Computed values

* Lu$_{5}$Ga$_{3}$O (space group I4/mcm): r2SCAN meta-GGA plasmonic figure of merit −ε′/ε″ at 633 nm 0.37, solar absorptance α$_{s}$ (opaque) 42 %, visible light transmission (VLT) through a 10 nm film 29 %, hyperbolic spectral bandwidth Δ(ħω) 0.00 eV, interband ε$_{2}$ averaged over 800–2500 nm 37